First-principles data

[DFT (PBEsol)] Co3GeNiSi3 (Pm): unit cell volume = 94.58 Å³, number of atoms in the cell = 8